Simulation summary

formula  space group  functional  remark  net magnetic moment [μB per atom]
orthorhombic CuAg3F8  No. 21  r²SCAN  -  0.00
tetragonal Au2RuReNb2  No. 99  r²SCAN  -  0.00
clinopyroxene CrLiGe2O6  No. 14  r2SCAN+D3  in its own antiferromagnetic order  0.00
hexagonal La2O2S  -  r²SCAN  -  0.00